DFT results

At the r2SCAN level, Ga2Ni2Ge (P-3m1) shows a nickel 3d occupation number per atom of 8.9, an occupied Ni 3d band centre relative to E_F of -2.67 eV, a gallium 4s occupation number per atom of 1.1, an occupied Ga 4s band centre relative to E_F of -7.56 eV, a gallium 4p occupation number per atom of 2.2 and an occupied Ga 4p band centre relative to E_F of -4.68 eV.
At the r2SCAN level, BiRhY (P-62m) shows a ratio of absorption cross-section to particle volume for a small sphere suspended in water at wavelengths of 400 to 700 nm of 11 μm²/μm³ and a ratio of absorption cross-section to particle volume for a small sphere suspended in water at wavelengths of 700 to 1350 nm of 4.7 μm²/μm³.
According to r2SCAN, the (11-20) surface of LiRuO3 (R3c) (5.0 Å film) has an electron work function of 5.6 eV.
According to r2SCAN, W2Si (P-3m1) has an in-plane ρλ product of 7.322 10⁻¹⁶ Ω m² and a ρ_0λ along c of 5.465 10⁻¹⁶ Ω m².
According to r2SCAN, Co3CdN (Pm-3m) has an unscreened plasma frequency of 3.35 eV, a √⟨v_F²⟩ of 2.95 ×10⁵ m/s, an electrical resistivity times electron MFP of 14.3 ×10⁻¹⁶ Ω m² and a spin polarization P of the electric current of 18 %.
According to r2SCAN, TaCoPd (Cmcm) has a mean atomic spin moment of cobalt including its induced spin density of 0.92 μ_B.
According to r2SCAN, Cs3Rb2NpF9 (P-3m1) has a V/N of 25 A^3/atom.
According to r²SCAN+rVV10, PdBa4 (I4/mmm) has a ΔH_f of -0.3 eV per atom.
At the r²SCAN+rVV10 level, Ni(111) on top of polar orthorhombic hafnia-structured ZrO2(210) (remark: this method failed a lab check: a work of adhesion's change between two substrates) shows a work of interfacial separation per unit area of 1.41 J/m², a metal–substrate work of adhesion W_a (not exceeding 2σ_metal) of 1.41 J/m² and a contact angle (CA) of 115 degrees. In the lab, Ni on ZrO2 shows a work of adhesion of 0.9 J/m² (liquid metal).
According to r²SCAN+U, Fe4AgF14(100) (P2_1/m) has a surface energy σ of 0.2 J/m².
At the r²SCAN+rVV10 with HSE06 band edges level, the Ba3P4(110) [Fdd2]/CuFeO2(01-12) [R-3m] heterojunction shows a VBO (film − the substrate) of 0.72 eV and a CBO (film − the substrate) of 0.07 eV.
At the r2SCAN level, Mg12Sc3Y (P4/mmm) shows a D(E_F) of 0.88 per eV per atom.
According to r²SCAN+rVV10, CsRbNpS3 (C2/c) has a CBM effective mass of 9.40 m_e.
According to r²SCAN-L, GeSi2 (P6_222) has a density of electronic states g(E) within roughly 0.2 eV on either side of the Fermi level of 0.377 states/eV per atom.
At the r2SCAN level, Ga5CuLa6 (Cmmm) shows a principal component of the electric field gradient at the copper site of 0.12 ×10²¹ V/m², an electric field gradient asymmetry η at the copper nucleus of 0.78, a magnitude of C_Q(Cu) of 0.660 MHz and a highest Cu NQR frequency of 0.362 MHz.
According to r²SCAN+rVV10, Ca4AsBr5 (C2/m) has a bulk modulus B_0 of 26 GPa.
According to r2SCAN, RhAuSe2 (R-3m) has a calculated VBM–CBM gap of 0.3 eV.
At the r2SCAN level, Mg8PdIn2 (Immm) shows a D(E_F) of 0.36 per eV per atom.
According to r2SCAN, AlGeP (R3m) has a shear modulus of 52 GPa and an elastic modulus (E) of 129 GPa.
According to r²SCAN+SOC, electrons as charge carriers in ordered ZnTe0.5Se0.5 (I-42d) has a thermopower at 900 K for a doping level of 1e+18 cm⁻³ of -372 μV K⁻¹, a thermopower at 900 K for a doping level of 1e+19 cm⁻³ of -188 μV K⁻¹ and a thermopower at 900 K for a doping level of 1e+20 cm⁻³ of -81 μV K⁻¹.
At the PBEsol level, Nb2TaTiN4 (P4mm) shows a density of electronic states g(E) within roughly 0.2 eV on either side of the Fermi level of 0.435 states/eV per atom, a Voigt–Reuss–Hill shear modulus of 156.5 GPa, a Young's modulus E in the Hill approximation of 404.9 GPa, an elastic tensor component C11 of 536.5 GPa, an elastic tensor component C12 of 298.8 GPa and an elastic tensor component C13 of 184.3 GPa.
At the r2SCAN level, MnSrCs2Br6 (Fm-3m) shows a ΔH_f of -2.1 eV per atom.
At the r²SCAN with HSE06 band edges level, a-ZrO2 with a crystalline Hf3WN4 overlayer, interfacial oxygen 7 nm⁻² (remark: a learned potential made the glass; doubtful) shows a Schottky barrier to the valence band of 3.685 eV.
At the r²SCAN+U level, KU2P3O12 (R-3c) shows an electron effective mass in the ab plane of 17 m_e and an electron effective mass along [001] of 8.6 m_e.